First-principles data

We ran DFT (r2SCAN) on Al4CdAs4S (R3m) and found that its ion-clamped dielectric constant (r²SCAN) is 7.67.

We ran DFT (r2SCAN) on Ga2Se3 (gallium(III) selenide) (P3_1) and found that its ion-clamped dielectric constant (r²SCAN) is 6.87. As measured, Ga2Se3 (phase not stated) has an electronic permittivity of 8.9.

When AlMg2Ca2LiN4 (C2/m) is calculated with DFT (r2SCAN), the ion-clamped dielectric constant (r²SCAN) is 5.03.

When orthorhombic lanthanum rhodate is calculated with DFT (r2SCAN), the ion-clamped dielectric constant (r²SCAN) is 9.73.